Calculated properties

crystal	space group	theory	energy above hull [meV/atom]	density [g/cm³]
VMoF$_6$	Fm$\bar{3}$m	r²SCAN+U	27	3.41